Task: estimate the r2SCAN+rVV10 result for Na2 Np2 Pa1 Se6 [C2/m, no. 12].
Answer: nearest neighbours (Pa–Se) 2.86 Å, nearest neighbours (Np–Se) 2.93 Å and nearest neighbours (Na–Se) 3.02 Å

Q: What does MACE-MPA-0 (machine-learned potential) give for Co1 Ni1 Zr1 [Cmcm, no. 63]?
A: The volume is 14.5 Å³ per atom.

Task: estimate the HSE12s result for Hf2 In1 N1 [R-3m, no. 166].
Answer: lowest optical phonon at the zone centre (negative if imaginary) 84.93 cm⁻¹

Task: estimate the r2SCAN with HSE06 band edges result for C on O's site in Na2Te2O5 [C2/c] (site 8f at 0.15 0.5 0.25) (remark: further charges may be stable).
Answer: zero phonon line (hole capture at charge -2) 2.41 eV, relaxation energy (hole capture at charge -2) 1.44 eV, emission peak if radiative (hole capture at charge -2) 0.97 eV and emission width at 300 K (hole capture at charge -2) 0.67 eV

Q: What does r²SCAN give for Nd1 O9 P3 [C2221, no. 20] (remark: signs depend on the cell's orientation)?
A: The piezoelectric stress coefficient (e14) is -0.01 C/m², the piezoelectric stress coefficient (e25) is -0.11 C/m² and the piezoelectric stress coefficient (e36) is 0.07 C/m².

Task: estimate the r²SCAN result for La4Ni3Ga [Pmm2].
Answer: states at the Fermi level 0.76 per eV per atom

Q: What does r2SCAN+rVV10 give for La2Hf2O5Te2 [I4/mmm] (at 300 K)?
A: The lattice thermal conductivity is 7.2 W/(m K), the isotopically pure lattice thermal conductivity is 7.3 W/(m K), the lattice thermal conductivity in 100 nm grains is 4.6 W/(m K), the lattice thermal diffusivity is 4.1 mm²/s, the isochoric heat capacity is 1.75 MJ/(m³ K) and the heat capacity weighted anharmonic linewidth percent of frequency is 1.6.

Q: What does PBEsol give for Ba1 La3 S3 Te1 [Imma, no. 74]?
A: The mean distance from S to its 6 nearest neighbours is 3.046 Å.

Q: What does r²SCAN give for N1 Nb1 O2 Sr1 [P4mm, no. 99] (remark: doubtful: two programs disagree under PBEsol)?
A: The mean linear thermal expansion coefficient at 300 K is -2.397 10⁻⁶/K.

Task: estimate the HSE06 result for Sr3Ga2As4 [C2/c] (-1.6% biaxial strain in the (100) plane).
Answer: calculated smallest direct gap 1.492 eV, energy relative to the unstrained cell 5.119 meV/atom and mean in-plane stress, positive in tension -1.720 GPa

Task: estimate the r2SCAN shifted to the HSE06 gap result for Ba2 O6 Pr1 Sb1 [Fm-3m, no. 225].
Answer: onset of direct absorption at 10 per μm 6.54 eV, direct absorption at 589 nm 0.00 per μm and efficiency of an ideal solar cell 0.5 μm thick by direct absorption 0.0 %

Q: What does r²SCAN give for Ag1 Cu1 Mg2 [Fm-3m, no. 225]?
A: The absorption of a small sphere in water (400 to 700 nm) is 12 μm²/μm³ and the absorption of a small sphere in water (700 to 1350 nm) is 3.1 μm²/μm³.

Task: estimate the r²SCAN result for C1 Ce4 O3 [R-3m, no. 166].
Answer: mean Bader charge (Ce) 1.57 e, mean Bader charge (C) -1.92 e and mean Bader charge (O) -1.45 e

Q: What does r²SCAN give for paired Fe-on-V and V-on-Fe antisites in Fe5 V1 [P4/mmm, no. 123] (charge: 0)?
A: The energy to exchange two nearby atoms is -0.34 eV.

Q: What does r2SCAN+rVV10 shifted to the HSE06 gap give for Rb2AgNbS4 [Fddd]?
A: The refractive index at long wavelengths is 2.16, the electronic permittivity is 4.67, the refractive index at 589 nm is 2.29, the birefringence at long wavelengths is 0.124, the birefringence at 589 nm is 0.146 and the Abbe number is 11.

Q: What does HSE06 with spin–orbit coupling give for conduction electrons in N1 Ta1 [I41md, no. 109]?
A: The highest power factor over relaxation time (with a coefficient of at least 100 microvolt per K, 300 K) is 13 ×10¹⁰ W/(m K² s).

Task: estimate the HSE06 result for ordered Sn0.25Si0.75O2 [P3, no. 143] (remark: doubtful: the cell and its end members may not have kept one structure).
Answer: energy of mixing from SiO2 and SnO2 in the P6322 structure 8.716 meV/atom

Task: estimate the r²SCAN result for CaCu5-type SrCu5 [P6/mmm].
Answer: mean on site force constant (Sr) 85 N/m and mean on site force constant (Cu) 88 N/m

Task: estimate the r2SCAN+U result for Mn1 O7 Te1 V2 [P-1, no. 2].
Answer: electron mass (along a) 5.6 m_e and electron mass (at 6° from the normal to the ab plane) 29 m_e

Task: estimate the r²SCAN result for Cu1 Pd4 Sb3 Sr2 [P-4m2, no. 115].
Answer: electrons per atom (filled shells, Pd 4d) 9.4, band centre from the Fermi level (filled shells, Pd 4d) -3.23 eV, electrons per atom (filled shells, Cu 3d) 9.8, band centre from the Fermi level (filled shells, Cu 3d) -2.20 eV, electrons per atom (filled shells, Sb 5s) 1.6 and band centre from the Fermi level (filled shells, Sb 5s) -9.85 eV

Q: What does PBEsol give for Al1 Ga2 Sr4 [R-3m, no. 166]?
A: The volume is 32.4 Å³ per atom.

Task: estimate the r2SCAN+U and HSE06 result for Ni5 O8 [R-3m, no. 166].
Answer: electronic permittivity 7.14, ionic permittivity 3.44, refractive index 2.67, birefringence 0.933, reflectance below the gap 0.207 and electronic polarisability 21.4 Å³ per formula unit

Task: estimate the HSE06 result for Hf1 O6 Sc2 Zn1 [P-6m2, no. 187] (remark: doubtful).
Answer: calculated band gap 1.13 eV

Q: What does r2SCAN with HSE06 band edges give for the P self-interstitial in chalcopyrite ZnSiP2?
A: The transition level above valence band (+2/+1) is 0.16 eV, the transition level below conduction band (+2/+1) is 1.83 eV, the transition level above valence band (+1/0) is 0.95 eV, the transition level below conduction band (+1/0) is 1.04 eV, the transition level above valence band (0/-1) is 1.35 eV and the transition level below conduction band (0/-1) is 0.64 eV.